Simulation summary

We ran r2SCAN on Pd$_{5}$Ag$_{2}$Sn intermetallic (space group I4/mmm, #139) and found that its interband ε$_{2}$ at 0.5 eV is 90, its interband ε$_{2}$ at 0.75 eV is 93, its interband ε$_{2}$ at 1 eV is 64, its interband ε$_{2}$ at 1.25 eV is 43, its interband ε$_{2}$ at 1.5 eV is 29 and its interband ε$_{2}$ at 2 eV is 19.